Computed values

At the DFT (r2SCAN) level, BaCa5Ag6 (Cmmm) shows a free-carrier plasma frequency of 4.51 eV, a Fermi velocity vF (rms) of 5.36 ×10⁵ m/s, a product of electrical resistivity ρ and carrier mean free path λ of 14.0 ×10⁻¹⁶ Ω m², a minimum plasma frequency of 4.44 eV, a maximum plasma energy ħω_p of 4.58 eV and a resistivity scaling figure of merit ρλ for the best axis of 13.6 ×10⁻¹⁶ Ω m².
At the DFT (r2SCAN) level, BaHgIn3 (I4mm) shows a free-carrier plasma frequency of 5.03 eV, a Fermi velocity vF (rms) of 8.77 ×10⁵ m/s, a product of electrical resistivity ρ and carrier mean free path λ of 17.8 ×10⁻¹⁶ Ω m², a minimum plasma frequency of 3.95 eV, a maximum plasma energy ħω_p of 5.49 eV and a resistivity scaling figure of merit ρλ for the best axis of 15.0 ×10⁻¹⁶ Ω m².
According to DFT (r2SCAN), Y3AuZn (Cmcm) has a free-carrier plasma frequency of 2.50 eV, a Fermi velocity vF (rms) of 3.05 ×10⁵ m/s, a product of electrical resistivity ρ and carrier mean free path λ of 26.3 ×10⁻¹⁶ Ω m², a minimum plasma frequency of 2.02 eV, a maximum plasma energy ħω_p of 2.74 eV and a resistivity scaling figure of merit ρλ for the best axis of 22.7 ×10⁻¹⁶ Ω m².
At the DFT (r2SCAN) level, La2Pd3Ga4Ge (P-4m2) shows a free-carrier plasma frequency of 4.00 eV, a Fermi velocity vF (rms) of 4.64 ×10⁵ m/s, a product of electrical resistivity ρ and carrier mean free path λ of 15.5 ×10⁻¹⁶ Ω m², a minimum plasma frequency of 2.23 eV, a maximum plasma energy ħω_p of 4.64 eV and a resistivity scaling figure of merit ρλ for the best axis of 11.8 ×10⁻¹⁶ Ω m².